Simulation summary

According to PBE+U, CoLi5Mn2O8 (C2) has a cell volume of 270.1 Å³, a number of formula units Z of 2 and a volume per atom of 8.440 Å³.
According to HSE06, B6Ba3Ca2N12Na2Sr3 (P-1) has a cell volume of 433.7 Å³ and a number of formula units Z of 1.
At the vdW-DF2 level, Ba2Cl2FH (P-4m2) shows a cell volume (6 atoms) of 148.0 Å³.
According to optPBE-vdW, Ca2Ga2Se5 (P-3m1) has a cell volume (Z = 1) of 245.1 Å³.
According to r²SCAN, Au5Ta (P-62m) has a cell volume (Z = 1) of 104.0 Å³.
At the PET-OMat-S (machine-learned potential) level, C2SbSnZr4 (P-6m2) shows a cell volume of 145.1 Å³ and a number of atoms in the cell of 8.
According to r2SCAN+D3, BaFe2Se3 (Pnma) has a cell volume (Z = 4) of 595.0 Å³.
According to r²SCAN, Ge has a cell volume (8 atoms) of 183.3 Å³.